Simulation summary

Q: What does r2SCAN with HSE06 band edges give for a fluorine atom occupying an oxygen lattice site in Sc2(SeO3)3 (P6_3/m) (12i Wyckoff site with reduced coordinates (0.17, 0.75, 0.58))?
A: The unpaired electrons (charge +1) is 0.00, the unpaired electrons (charge 0) is 1 and the unpaired electrons (charge -1) is 0.00.

Task: estimate the r2SCAN+rVV10 with HSE06 band edges result for Ge on La's site in La3CuGeSe7 (P63) (remark: further charges may be stable).
Answer: unpaired electrons (charge 0) 1 and unpaired electrons (charge -1) 0.00

Task: estimate the r2SCAN with HSE06 band edges result for a phosphorus atom occupying a nitrogen lattice site in MgB9N (R-3m).
Answer: unpaired electrons (charge +1) 1 and unpaired electrons (charge 0) 0.00

Q: What does r2SCAN+rVV10 with HSE06 band edges give for an arsenic interstitial in Rb2Mg5As4 (Cmcm)?
A: The unpaired electrons (charge +1) is 0.00, the unpaired electrons (charge 0) is 1 and the unpaired electrons (charge -1) is 0.00.

Task: estimate the r2SCAN+rVV10 with HSE06 band edges result for a vanadium atom occupying a gallium lattice site in AgGaSiSe4 (I-4).
Answer: unpaired electrons (charge +1) 1, unpaired electrons (charge 0) 2 and unpaired electrons (charge -1) 3

Task: estimate the r2SCAN+rVV10 with HSE06 band edges result for a gold-site vacancy in Na2AuSb (Cmcm).
Answer: unpaired electrons (charge 0) 1 and unpaired electrons (charge -1) 0.00

Task: estimate the r2SCAN with HSE06 band edges result for an oxygen interstitial in Ba2PtZrO6 (Fm-3m) (remark: further charges may be stable).
Answer: unpaired electrons (charge 0) 0.00, unpaired electrons (charge -1) 1 and unpaired electrons (charge -2) 0.00

Q: What does r2SCAN with HSE06 band edges give for Se on Si's site in Mg2SiSe4 (Pnma)?
A: The unpaired electrons (charge +2) is 0.00, the unpaired electrons (charge +1) is 1, the unpaired electrons (charge 0) is 0.00, the unpaired electrons (charge -1) is 1, the unpaired electrons (charge -2) is 0.00 and the unpaired electrons (charge -4) is 0.00.